{"formula": "CaAu2Si", "sg": "Cmcm", "xc": "DFT-r2SCAN", "mean atoms-in-molecules (AIM) charge on Ca [e]": 1.43, "mean atoms-in-molecules (AIM) charge on Au [e]": -0.88, "mean atoms-in-molecules (AIM) charge on Si [e]": 0.34}
{"formula": "Zr2Pd3Pt3", "sg": "Pmmm", "xc": "DFT-r2SCAN", "mean atoms-in-molecules (AIM) charge on Zr [e]": 1.90, "mean atoms-in-molecules (AIM) charge on Pd [e]": -0.43, "mean atoms-in-molecules (AIM) charge on Pt [e]": -0.84}
{"formula": "palladium diphosphide", "sg": "Pa-3", "xc": "DFT-r2SCAN", "mean atoms-in-molecules (AIM) charge on Pd [e]": 0.03, "mean atoms-in-molecules (AIM) charge on P [e]": -0.01}
{"formula": "Sc3Zr3MnTe2", "sg": "P-62m", "xc": "DFT-r2SCAN", "mean atoms-in-molecules (AIM) charge on Sc [e]": 1.32, "mean atoms-in-molecules (AIM) charge on Zr [e]": 0.60, "mean atoms-in-molecules (AIM) charge on Mn [e]": -2.28, "mean atoms-in-molecules (AIM) charge on Te [e]": -1.75}
{"formula": "TaMn2", "sg": "Fd-3m", "xc": "DFT-r2SCAN", "mean atoms-in-molecules (AIM) charge on Ta [e]": 0.71, "mean atoms-in-molecules (AIM) charge on Mn [e]": -0.36}
{"formula": "C8H9NO3", "sg": "P2_1", "xc": "r2SCAN+rVV10", "mean atoms-in-molecules (AIM) charge on C [e]": 0.31, "mean atoms-in-molecules (AIM) charge on H [e]": 0.26, "mean atoms-in-molecules (AIM) charge on O [e]": -1.19, "mean atoms-in-molecules (AIM) charge on N [e]": -1.32}
{"formula": "Sc3Cu7Zn2", "sg": "R-3m", "xc": "DFT-r2SCAN", "mean atoms-in-molecules (AIM) charge on Sc [e]": 1.55, "mean atoms-in-molecules (AIM) charge on Cu [e]": -0.61, "mean atoms-in-molecules (AIM) charge on Zn [e]": -0.21}
{"formula": "C16H18O3", "sg": "P2_1", "xc": "r2SCAN+rVV10", "mean atoms-in-molecules (AIM) charge on C [e]": 0.14, "mean atoms-in-molecules (AIM) charge on H [e]": 0.07, "mean atoms-in-molecules (AIM) charge on O [e]": -1.17}